Mn2Te3 (P63/mcm) was studied in DFT-r2SCAN, where its energy above the convex hull equals 74 meV/atom, its energy of cohesion equals 3.07 eV atom⁻¹, its total density of states (TDOS) at EF equals 0.31 per eV per atom, its bare Sommerfeld coefficient equals 3.70 mJ/(mol K²), its volumetric mass density equals 6.30 g/cc and its formation energy E_f calculated with spin–orbit coupling (SOC) equals -0.411 eV atom⁻¹. Within DFT-r2SCAN, GaMn2V (Fm-3m) is found to have a 50 K vibrational entropy of 7.6 J/(mol K), a 100 K vibrational entropy of 33.2 J/(mol K), a 200 K vibrational entropy of 84.0 J/(mol K), a 298 K vibrational entropy of 119.6 J/(mol K), a 600 K vibrational entropy of 186.8 J/(mol K) and a 1000 K vibrational entropy of 237.2 J/(mol K). B2BeO4 (R-3) was studied in r²SCAN, harmonic, where its r2SCAN ratio of the top to the bottom of the first phonon gap (1 if gapless) equals 1.01, its zero-point energy EZP from r2SCAN phonons equals 131.0 meV/atom and its vibrational contribution to the entropy at 298 K using the r²SCAN functional equals 44.8 J/(mol K). Within DFT-r2SCAN, BaIn2Rh (Cmcm) is found to have a 50 K vibrational entropy of 32.0 J/(mol K), a 100 K vibrational entropy of 80.8 J/(mol K), a 200 K vibrational entropy of 143.2 J/(mol K), a 298 K vibrational entropy of 182.0 J/(mol K), a 600 K vibrational entropy of 250.8 J/(mol K) and a 1000 K vibrational entropy of 301.6 J/(mol K). Al6Pd5Sr3 (Pmmn) was studied in DFT-r2SCAN, where its energy above the convex hull equals 64 meV/atom, its energy of cohesion equals 4.08 eV atom⁻¹, its total density of states (TDOS) at EF equals 0.48 per eV per atom, its bare Sommerfeld coefficient equals 16.0 mJ/(mol K²) and its volumetric mass density equals 5.45 g/cc. Experiment gives AlNaO2 (Pna21) a heat capacity of 73.64 J/(mol K) (298 K). Within r²SCAN, quasi-harmonic to first order, at constant pressure, with the electrons' part, if any, alpha-AlNaO2 is found to have a heat capacity at constant pressure at 300 K (r2SCAN) of 73.2 J/(mol K). Cr2Ni3Rh3 (Pmmm) was studied in DFT-r2SCAN, where its energy above the convex hull equals 32 meV/atom, its energy of cohesion equals 4.72 eV atom⁻¹, its total density of states (TDOS) at EF equals 0.88 per eV per atom, its bare Sommerfeld coefficient equals 16.56 mJ/(mol K²) and its volumetric mass density equals 9.83 g/cc. Within PBEsol+DMFT, Rh4InAl3 (P4/mmm) (-3% biaxial strain in the (001) plane) is found to have an electronic specific-heat coefficient γ of 5.040 mJ/(mol K²). SiSn2Zr6 (P-62m) was studied in DFT-r2SCAN, where its energy above the convex hull equals 0.0 meV/atom, its energy of cohesion equals 5.71 eV atom⁻¹, its total density of states (TDOS) at EF equals 0.37 per eV per atom, its bare Sommerfeld coefficient equals 7.92 mJ/(mol K²), its volumetric mass density equals 6.84 g/cc and its formation energy E_f calculated with spin–orbit coupling (SOC) equals -0.679 eV atom⁻¹. Within r²SCAN, quasi-harmonic to first order, at constant pressure, with the electrons' part, if any, L12 AlFe3 is found to have a heat capacity at constant pressure at 300 K (r2SCAN) of 92.0 J/(mol K). Within PBEsol+DMFT, MoNi7 (Fm-3m) is found to have an electronic specific-heat coefficient γ of 28.672 mJ/(mol K²). Within DFT-r2SCAN, ordered PdAl0.5In1.5 (Pn-3m) is found to have an orientation-averaged linear thermal expansion coefficient αL(300 K) of 13.61 ppm/°C, a Grüneisen constant γ at 300 K of 2.023, a Cp(300 K) of 74.76 J/(mol K) and a S(298.15 K) of 120.15 J/(mol K). The (11-20) surface of Zr3NbC2N2 (P-6m2) (4.8 Å film) was studied in PBEsol+DMFT, where its electronic specific-heat coefficient γ equals 11.600 mJ/(mol K²). Ag3Al4Sr2Zn (P-4m2) was studied in DFT-r2SCAN, where its energy above the convex hull equals 50 meV/atom, its energy of cohesion equals 3.06 eV atom⁻¹, its total density of states (TDOS) at EF equals 0.43 per eV per atom, its bare Sommerfeld coefficient equals 10.1 mJ/(mol K²) and its volumetric mass density equals 5.14 g/cc. Ga3Sn (I4/mmm) was studied in DFT-r2SCAN, where its energy above the convex hull equals 197 meV/atom, its energy of cohesion equals 2.75 eV atom⁻¹, its total density of states (TDOS) at EF equals 0.41 per eV per atom, its bare Sommerfeld coefficient equals 3.84 mJ/(mol K²), its volumetric mass density equals 6.59 g/cc and its formation energy E_f calculated with spin–orbit coupling (SOC) equals 0.199 eV atom⁻¹. CuKS (Cmcm) (temperature: 300) was studied in self-consistent phonons (a learned potential corrected by r²SCAN+rVV10, on DFT's structure as the potential relaxed it when warm), where its vibrational entropy at 300 K from SCPH with an r2SCAN-corrected machine-learning potential equals 112.5 J/(mol K), its lowest temperature of dynamical stability from SCPH with an r2SCAN-corrected MLIP equals 0.0 K and its anharmonicity measure σ^A at 300 K without zero-point motion (SCPH, r2SCAN-corrected potential) equals 0.29.